First-principles data

layered LiVO2 (R-3m) by harmonic phonons (r2SCAN+U, with PBEsol+U's Born charges) -> wavenumber of the largest imaginary mode at the r²SCAN+U level (written as negative, 0 if absent) 0 cm⁻¹, maximum phonon frequency (r2SCAN+U) 687 cm⁻¹, centroid of the r2SCAN+U phonon DOS 374 cm⁻¹, ratio of upper to lower edge of the lowest phonon band gap (r2SCAN+U, 1 if no gap) 1, vibrational zero-point energy at the r2SCAN+U level 69.6 meV atom⁻¹, vibrational contribution to the entropy at T = 298 K from r2SCAN with a Hubbard U correction 62.0 J/(mol K)